First-principles data

Within r2SCAN meta-GGA, ScIrIn (P-62m) is found to have a mean Bader charge (Sc) of 1.59 e, a mean Bader charge (Ir) of -1.74 e and a mean Bader charge (In) of 0.15 e.
Within r2SCAN meta-GGA, Ca₂ScIn₃ (Cmmm) is found to have a mean Bader charge (Ca) of 1.30 e, a mean Bader charge (Sc) of 1.38 e and a mean Bader charge (In) of -1.32 e.
KNa2BO3 (Pmmn) was studied in r2SCAN meta-GGA, where its mean Bader charge (K) equals 0.83 e, its mean Bader charge (Na) equals 0.86 e, its mean Bader charge (B) equals 2.37 e and its mean Bader charge (O) equals -1.65 e.
Within r2SCAN meta-GGA, W₂CrMn₃ (R3̄m) is found to have a mean Bader charge (W) of 0.06 e, a mean Bader charge (Cr) of 0.22 e and a mean Bader charge (Mn) of -0.11 e.